Simulation summary

ScPt2In2 [P-3m1] | r2SCAN meta-GGA | magnetic moment per atom 0.0 μ_B/atom